According to PBEsol+SOC, FrCsAgInCl6 (F-43m) has a cell volume V of 1127 Å³, a number of atoms in the cell of 40 and a volume per atom of 28.17 Å³.
According to LDA+U+SOC, MgTe (P42/mnm) has a cell volume of 269.7 Å³ and a number of formula units Z of 4.
According to r2SCAN+D4, Cs$_{2}$ZnGe$_{3}$Se$_{8}$ (P2$_{1}$2$_{1}$2$_{1}$, #19) has a cell volume V (Z = 4) of 1714 Å³.
At the PBE+U level, CsMnW$_{2}$O$_{8}$ (P-1, #2) shows a unit-cell volume of 243.2 Å³ and a number of atoms in the cell of 12.
At the DFT (r2SCAN) level, Nb$_{2}$Mn$_{3}$Co (P6$_{3}$/mmc, #194) shows a unit-cell volume (12 atoms) of 168.0 Å³.
At the PET-OMat-S (machine-learned potential) level, KLaCr2O6 (P4/mmm) shows a unit-cell volume of 116.8 Å³ and a number of formula units Z of 1.
At the DFT (r2SCAN) level, CsPO3 (Immm) shows a unit cell volume of 438.2 Å³ and a number of atoms in the cell of 20.
According to DFT (r2SCAN), ordered Rb0.5Li0.5NO3 (No. 1) has a volume of the conventional unit cell (10 atoms) of 147.2 Å³.
At the RPBE level, zinc blende CdS shows a volume of the conventional unit cell (Z = 4) of 216.8 Å³ and a volume per atom of 27.10 Å³.
According to SevenNet-0 (machine-learned potential), WTi$_{2}$VO$_{8}$ (Pmmm, #47) (remark: doubtful: it relaxed to a cell whose proportions differ from the given one's by over 8%) has a unit cell volume (Z = 1) of 133.6 Å³.
According to DFT (r2SCAN), Cd$_{3}$Sc$_{3}$P$_{3}$SeS$_{2}$ (Cm, #8) has a volume of the conventional unit cell (Z = 2) of 627.2 Å³.
According to DFT (PBE), Ba2Sc4Ac2O11 (Pmmm) has a unit cell volume (19 atoms) of 284.1 Å³.
According to r2SCAN+rVV10, BiCdO$_{2}$Cl (Cmcm, #63) has a cell volume V (Z = 4) of 354.0 Å³.
At the OFR2 level, Sr$_{8}$IrRu$_{3}$ (Pm-3m, #221) shows a volume of the unit cell (12 atoms) of 369.2 Å³.
At the DFT (PBEsol) level, Mg$_{2}$SSe (R-3m, #166) shows a unit-cell volume (hexagonal axes) of 450.2 Å³ and a number of formula units Z of 6.
At the DFT (PBE) level, NiBi$_{2}$SnO$_{6}$ (Cm, #8) (remark: not the ground state) shows a volume of the conventional unit cell of 285.9 Å³ and a number of formula units Z of 2.
At the PET-OMat-S (machine-learned potential) level, WRe (Pm-3m) shows a unit cell volume of 31.27 Å³ and a number of formula units Z of 1.
According to r2SCAN+D4, Pt$_{2}$GaI$_{5}$Cl$_{2}$ (I4$_{1}$, #80) has a unit-cell volume (Z = 4) of 1464 Å³ and a volume per atom of 36.61 Å³.
At the DFT (PBEsol) level, SrZnOTe (Cmc2$_{1}$, #36) shows a unit cell volume of 369.3 Å³, a number of atoms in the cell of 16 and a volume per atom of 23.08 Å³.
At the DFT (PBEsol) level, RhPdO2 (R-3m) shows a volume of the unit cell (hexagonal axes) of 141.6 Å³ and a number of atoms in the cell of 12.
At the hybrid DFT (HSE06) level, SnPtS$_{4}$ (Pma2, #28) shows a cell volume of 525.9 Å³ and a number of formula units Z of 4.
At the rigid-ion Morse (force field) level, ZrGeO$_{4}$ (P2/c, #13) shows a unit-cell volume of 146.5 Å³ and a number of formula units Z of 2.
At the DFT (PBEsol) level, VNiGe2Si2 (F222) shows a unit cell volume of 321.4 Å³ and a number of atoms in the cell of 24.
According to r2SCAN+rVV10, AlBr$_{3}$ (P2$_{1}$/c, #14) has a conventional cell volume of 512.5 Å³, a number of formula units Z of 4 and a volume per atom of 32.03 Å³.
At the hybrid DFT (HSE06) level, MgGa2SiN4 (I-42m) shows a conventional cell volume of 174.9 Å³, a number of formula units Z of 2 and a volume per atom of 10.93 Å³.
According to DFT (PBEsol), CoNi$_{2}$PdSi$_{8}$ (Pmm2, #25) has a volume of the conventional unit cell of 161.9 Å³ and a number of formula units Z of 1.
At the DFT (PBEsol) level, YCuTi$_{2}$O$_{6}$ (Pmn2$_{1}$, #31) shows a unit cell volume of 217.4 Å³, a number of formula units Z of 2 and a volume per atom of 10.87 Å³.
At the DFT (r2SCAN) level, rhombohedral HgTiO$_{3}$ (R3c, #161) shows a conventional cell volume (hexagonal axes, Z = 6) of 346.2 Å³ and a volume per atom of 11.54 Å³.
At the DFT (PBE) level, In$_{4}$PAsSb$_{2}$ (R3m, #160) shows a unit cell volume (hexagonal axes, 24 atoms) of 783.6 Å³ and a volume per atom of 32.65 Å³.
At the rVV10 level, V$_{2}$Co (I4/mcm, #140) shows a conventional cell volume of 153.7 Å³, a number of formula units Z of 4 and a volume per atom of 12.80 Å³.
According to DFT (r2SCAN), RuSn$_{2}$ (I4/mcm, #140) has a volume of the unit cell (12 atoms) of 234.8 Å³.
According to DFT (PBEsol), ZrRh$_{4}$Au$_{4}$ (I4/mmm, #139) has a unit cell volume of 280.8 Å³ and a number of atoms in the cell of 18.